Simulation summary

crystal  space group  method  electronic permittivity by r2SCAN
NaCl-type lanthanum nitride  -  DFT-r2SCAN  12.75
AlInCu2SeS3  P1  DFT-r2SCAN  7.28